- Lu$_{2}$O$_{2}$(O$_{2}$) (space group C2/m, monoclinic), V$_\text{O}$ defect, site multiplicity 4, Wyckoff letter i, coordinates 0.4, 0, 0.55: DD-RSH-CAM (3-/4-) level relative to the valence band maximum 4.81 eV, (3-/4-) level's depth below the conduction band minimum 2.73 eV
- Pd$_{8}$AlSe$_{2}$ (space group C2/m, monoclinic): DFT-r2SCAN V/N 16 Å3/atom
- Ti2SnSi3 (space group Pmmn): DFT-r2SCAN computed bandgap energy 0.0 eV
- Ag$_{2}$IrF$_{6}$ (space group P4$_{2}$/mnm, tetragonal): DFT-r2SCAN max. atomic-sphere spin moment m$_{s}$ 0.48 μB, ΔE (lowest non-altermagnetic order minus lowest altermagnetic order) -0.8 meV per magnetic atom